Simulation summary

Compound	Symmetry	Functional	Result
SrCaSn2O6	Fm-3m	GGA-PBEsol	unit cell volume 529.1 Å³; number of formula units Z 4
tetragonal N2PbTi	P4/nmm, no. 129	r²SCAN	unit cell volume (8 atoms) 115.4 Å³
orthorhombic Ca6GeNiY2	Amm2, no. 38	r²SCAN	unit cell volume 692.0 Å³; number of atoms in the cell 20
trigonal Cu3Ti2W2	P3m1, no. 156	PET-MAD-S 1.6 (machine-learned potential)	unit cell volume (Z = 1) 97.80 Å³; volume per atom 13.97 Å³
orthorhombic B4Cr2MgV	Pmmm, no. 47	r²SCAN	unit cell volume (Z = 1) 74.36 Å³; volume per atom 9.295 Å³
tetragonal CoIr2Ti3	P4/mmm, no. 123	r²SCAN	unit cell volume 86.22 Å³; number of formula units Z 1
monoclinic CoO5RuSr	C2/c, no. 15	r2SCAN+U	unit cell volume 412.2 Å³; number of formula units Z 4
trigonal PdSeTe	P3m1, no. 156	MACE-MPA-0 (machine-learned potential)	unit cell volume (3 atoms) 68.63 Å³; volume per atom 22.88 Å³
tetragonal Br6Rb2Sn	I4/m, no. 87	r2SCAN+rVV10	unit cell volume 593.8 Å³; number of formula units Z 2
Hf2WAl3	R-3m	HISS	unit cell volume (hexagonal axes, Z = 3) 312.4 Å³
cubic SSe3Zn4	P-43m, no. 215	GGA-PBE	unit cell volume 180.8 Å³; number of formula units Z 1; volume per atom 22.61 Å³
orthorhombic BaCa2Sn2Sr	Pmn21, no. 31	PET-MAD-S 1.6 (machine-learned potential)	unit cell volume 438.2 Å³; number of atoms in the cell 12; volume per atom 36.52 Å³
anhydrite (CaSO4)	Cmcm	LDA	unit cell volume 292.7 Å³; number of formula units Z 4
tetragonal Ag2AlBSe4	I-4, no. 82	r2SCANh	unit cell volume (16 atoms) 348.3 Å³
PbFCl-type BaFI	-	rev-vdW-DF2	unit cell volume (6 atoms) 171.0 Å³
hexagonal GaYZn2	P63/mmc, no. 194	r2SCAN+D3(BJ)-ATM	unit cell volume 145.9 Å³; number of atoms in the cell 8
rhombohedral Cl2SSr2	R-3m, no. 166	vdW-DF-cx	unit cell volume (hexagonal axes, 15 atoms) 446.1 Å³; volume per atom 29.74 Å³
CsKNaAs	P-3m1	GGA-PBEsol	unit cell volume 283.4 Å³; number of formula units Z 2; volume per atom 35.43 Å³
monoclinic As2NbRh2Sc	P21/m, no. 11	GGA-PBEsol	unit cell volume (12 atoms) 185.6 Å³
trigonal InRhTe2	P-3m1, no. 164	r2SCAN+rVV10	unit cell volume (4 atoms) 103.4 Å³; volume per atom 25.84 Å³
La8Sn5Bi	I-4	r²SCAN	unit cell volume (Z = 2) 955.9 Å³
orthorhombic AlNbW	Imma, no. 74	OFR2	unit cell volume 195.8 Å³; number of atoms in the cell 12
Cs2ZrCl6	P-3m1	r2SCAN+rVV10	unit cell volume 269.1 Å³; number of formula units Z 1
tetragonal Bi2MgO6	P42/mnm, no. 136	MACE-MPA-0 (machine-learned potential)	unit cell volume (18 atoms) 240.6 Å³; volume per atom 13.37 Å³
tetragonal AgLuTe2	I4/mcm, no. 140	SevenNet-0 (machine-learned potential)	unit cell volume (Z = 4) 411.5 Å³
orthorhombic AuCoLaZr	Amm2, no. 38	GGA-PBEsol	unit cell volume 164.5 Å³; number of formula units Z 2
cubic Sn3Y	Fm-3m, no. 225	GGA-PBEsol	unit cell volume 426.2 Å³; number of atoms in the cell 16
orthorhombic SiSr	Cmcm, no. 63	optB88-vdW	unit cell volume (Z = 4) 219.0 Å³; volume per atom 27.38 Å³
monoclinic Ni4SiSr	C2/m, no. 12	r²SCAN	unit cell volume (24 atoms) 356.9 Å³; volume per atom 14.87 Å³
In5Sn	C2/m	r²SCAN	unit cell volume 319.4 Å³; number of formula units Z 2; volume per atom 26.62 Å³
triclinic IrLi2Se5Te	P-1, no. 2	HSE	unit cell volume 401.2 Å³; number of atoms in the cell 18; volume per atom 22.29 Å³
cubic Ge7Sn	P-43m, no. 215	BEEF-vdW	unit cell volume 207.8 Å³; number of formula units Z 1